vdW-DF-cx gives rhombohedral ScInGa2O6 [R3] a cell volume (hexagonal axes) of 334.7 Å³, a number of atoms in the cell of 30 and a volume per atom of 11.16 Å³. EAM (force field) gives Co2Cu5Ni [P2/m] a unit cell volume (8 atoms) of 92.23 Å³.